Simulation summary

According to DFT (r2SCAN), Sc2Ir3Al (Cmmm) has a L* value of 76, a colour parameter a* of 1, a CIE b* of 10 and a chroma C* of 10.
At the DFT (r2SCAN) level, YSn3 (I4/mmm) shows a L* value of 88, a colour parameter a* of 0.00, a CIE b* of 1 and a chroma C* of 1.
According to DFT (r2SCAN), ZrTi (Pmc21) has a L* value of 82, a colour parameter a* of -1, a CIE b* of 0.00 and a chroma C* of 1.
According to DFT (r2SCAN), NbNi6Cu (P-6m2) has a L* value of 83, a colour parameter a* of 0.00, a CIE b* of 0.00 and a chroma C* of 0.00.
According to DFT (r2SCAN), RaRh4O8 (R-3m) has a L* value of 50, a colour parameter a* of -4, a CIE b* of -12 and a chroma C* of 13.
At the DFT (r2SCAN) level, Zr7Pt3 (P6_3mc) shows a L* value of 79, a colour parameter a* of 1, a CIE b* of 4 and a chroma C* of 4.
At the r2SCAN+U level, LaCu3Ni4O12 (Im-3) shows a L* value of 60, a colour parameter a* of 10, a CIE b* of 1 and a chroma C* of 10.
According to DFT (r2SCAN), YSc2Al (P4/mmm) has a L* value of 79, a colour parameter a* of 2, a CIE b* of 11 and a chroma C* of 11.